Calculated properties

* amorphous 46.1ZrO₂–41.6HfO₂–12.4La₂O₃ (mol%): r2SCAN+rVV10 (remark: a learned potential made the glass) mean Born effective charge of hafnium 4.90 e, mean Born effective charge of lanthanum 4.32 e, mean Born effective charge of oxygen -2.54 e, mean Born effective charge of zirconium 4.97 e
* Cd2ZnO2Cl2 (C2/m): PBEsol+D3(BJ) (remark: doubtful: it includes the strain energy of another functional's geometry) formation energy -1.22 eV atom⁻¹